{"formula": "Bi4Pt4O13", "sg": "F-43m", "xc": "r²SCAN", "crystal density [g/cc]": 10.98, "energy relative to competing phases [meV atom⁻¹]": 83, "cohesive energy (E_coh) [eV/atom]": 4.18, "DOS at EF [per eV per atom]": 0.11}
{"formula": "Sc3Cu2In4", "sg": "C2/m", "xc": "r²SCAN", "D(EF) [per eV per atom]": 0.52}
{"formula": "CaSc2S4", "sg": "Pnma", "case": "S vacancy, site 4c at 0.47 0.25 0.28, in the growth that favours it most", "xc": "r2SCAN with HSE06 band edges", "remark": "further charges may be stable", "formation energy (EF = Eg/2) [eV]": 0.63}
{"formula": "MnScN2", "sg": "C2/m", "xc": "r2SCAN shifted to the HSE06 gap", "calculated excess of the optical onset over the energy gap [eV]": 0.40, "threshold energy for direct absorption of 10 per micrometer [eV]": 2.41, "direct contribution to the absorption coefficient at 589 nm [per μm]": 1.5, "photovoltaic efficiency limit of a 0.5 μm film from direct optical transitions [%]": 18.1}
{"formula": "Ra2NiNpO6", "sg": "Fm-3m", "xc": "r2SCAN+U", "energy separation to the next valence band of the same spin [eV]": 0.11, "energy spacing ΔE between the α- and β-spin valence-band tops [eV]": 0.51}
{"formula": "(31-1) La2N2Se surface", "sg": "C2/c", "case": "terminated by N over La, from the bulk band edges", "xc": "r²SCAN", "surface ionisation energy [eV]": 2.91}
{"formula": "Ti2CrAu", "sg": "P4/mmm", "xc": "r²SCAN", "EFG Vzz (Ti) [×10²¹ V/m²]": 1.01, "η of the EFG at Ti": 0.00, "magnitude of e²qQ/h at the Ti site [MHz]": 6.03, "highest nuclear quadrupole resonance frequency of titanium [MHz]": 1.29, "EFG Vzz (Cr) [×10²¹ V/m²]": 4.38, "η of the EFG at Cr": 0.00}
{"formula": "Ag3Mg2PtO6", "sg": "C2/m", "xc": "r²SCAN", "atomic volume [Å^3/atom]": 12.5}